Simulation summary

Within PET-OMAD-S (machine-learned potential), CuCd2GaS4 (space group I-4) is found to have a frequency of the lowest Γ-point optical mode (negative values denote imaginary frequencies) of 61.01 1/cm.
Within HISS, BaCu<sub>2</sub>Sb<sub>2</sub> (space group P4/nmm) is found to have a frequency of the lowest Γ-point optical mode (negative values denote imaginary frequencies) of 43.91 1/cm.
VAu<sub>3</sub> (space group P4/mmm) was studied in PET-MAD-S 1.6 (machine-learned potential) (remark: not the ground state), where its frequency of the lowest Γ-point optical mode (negative values denote imaginary frequencies) equals 44.86 1/cm.
Ga3Al2P2Sb3 (space group R3m) (+2.25% shear strain between [11-20] and [1-100]) was studied in PET-OMat-S (machine-learned potential), where its frequency of the lowest Γ-point optical mode (negative values denote imaginary frequencies) equals 34.16 1/cm.
Within PBEsol, NiSn (space group P2<sub>1</sub>3) is found to have a frequency of the lowest Γ-point optical mode (negative values denote imaginary frequencies) of 68.60 1/cm.
Within PBEsol, rhombohedral BaTiO3 (space group R3m) (+2.4% biaxial strain in the (0001) plane) is found to have a frequency of the lowest Γ-point optical mode (negative values denote imaginary frequencies) of 138.4 1/cm.
CuNb<sub>2</sub>S<sub>5</sub>O (space group P1) (+1.5% uniaxial strain along [010]) was studied in r²SCAN, where its frequency of the lowest Γ-point optical mode (negative values denote imaginary frequencies) equals 87.25 1/cm.
L12 VRh<sub>3</sub> was studied in LDA, where its frequency of the lowest Γ-point optical mode (negative values denote imaginary frequencies) equals 139.0 1/cm.
hcp Lu (+1.5% uniaxial strain along [11-20], other dimensions held) was studied in HSE06, where its frequency of the lowest Γ-point optical mode (negative values denote imaginary frequencies) equals 65.11 1/cm.
Within rVV10, C<sub>5</sub>H<sub>8</sub>Se<sub>3</sub> (space group C2/c) is found to have a frequency of the lowest Γ-point optical mode (negative values denote imaginary frequencies) of 22.22 1/cm.
rhombohedral Ca₂CdWO₆ (space group R3, #146) was studied in HSE06, where its frequency of the lowest Γ-point optical mode (negative values denote imaginary frequencies) equals 112.6 1/cm.
Within PET-OMat-S (machine-learned potential), HfNiCuIn (space group F-43m) is found to have a frequency of the lowest Γ-point optical mode (negative values denote imaginary frequencies) of 125.6 1/cm.
antiperovskite Sc<sub>3</sub>InN (-1% uniaxial strain along [111]) was studied in HSE06, where its frequency of the lowest Γ-point optical mode (negative values denote imaginary frequencies) equals 155.7 1/cm.
Within SevenNet-0 (machine-learned potential), TiTaMo<sub>6</sub> (space group Amm2) is found to have a frequency of the lowest Γ-point optical mode (negative values denote imaginary frequencies) of 88.22 1/cm.
SSeSn₄Te₂ (space group R3m) (+1.2% biaxial strain in the (11-20) plane) was studied in PBEsol, where its frequency of the lowest Γ-point optical mode (negative values denote imaginary frequencies) equals -30.54 1/cm.
FrYSe2 (space group R-3m) was studied in r²SCAN, where its frequency of the lowest Γ-point optical mode (negative values denote imaginary frequencies) equals 47.48 1/cm.
AlSnTe<sub>3</sub> (space group P-31m) (+2% biaxial strain in the (0001) plane, other dimensions held) was studied in rVV10, where its frequency of the lowest Γ-point optical mode (negative values denote imaginary frequencies) equals 23.87 1/cm.
YPb<sub>2</sub> (space group Cmcm) was studied in PET-MAD-S 1.6 (machine-learned potential), where its frequency of the lowest Γ-point optical mode (negative values denote imaginary frequencies) equals 29.55 1/cm.
Within HSE06, Ag<sub>3</sub>Cu (space group Pmm2) is found to have a frequency of the lowest Γ-point optical mode (negative values denote imaginary frequencies) of 65.28 1/cm.
Within PET-MAD-S 1.6+D3(BJ) (machine-learned potential), InGa<sub>4</sub>As<sub>5</sub> (space group R3m) is found to have a frequency of the lowest Γ-point optical mode (negative values denote imaginary frequencies) of 38.06 1/cm, a κ<sub>l</sub>,avg (300 K) of 19.76 W/m-K, a κ<sub>L</sub> (⊥ c, 300 K) of 22.84 W/m-K, a lattice thermal conductivity parallel to c (300 K) of 13.60 W/m-K and a direction-averaged lattice contribution to the thermal conductivity at 300 K with every element isotopically pure of 20.02 W/m-K.
InGa<sub>2</sub>Sb<sub>3</sub> (space group Pmm2) was studied in r²SCAN, where its frequency of the lowest Γ-point optical mode (negative values denote imaginary frequencies) equals 38.33 1/cm, its κ<sub>l</sub>,avg (300 K) equals 13.76 W/m-K and its direction-averaged lattice contribution to the thermal conductivity at 300 K with every element isotopically pure equals 13.89 W/m-K.
Hf<sub>2</sub>RhCu<sub>3</sub> (space group P4mm) (at 16 GPa) was studied in PET-OMat-S (machine-learned potential), where its frequency of the lowest Γ-point optical mode (negative values denote imaginary frequencies) equals 85.89 1/cm.
Within SevenNet-0 (machine-learned potential), Sr2ZrTiO6 (space group Pm) is found to have a frequency of the lowest Γ-point optical mode (negative values denote imaginary frequencies) of 43.15 1/cm.
Within MACE-MPA-0 (machine-learned potential), M-YTaO<sub>4</sub> (space group C2/c) (at 3 GPa) is found to have a frequency of the lowest Γ-point optical mode (negative values denote imaginary frequencies) of 110.6 1/cm.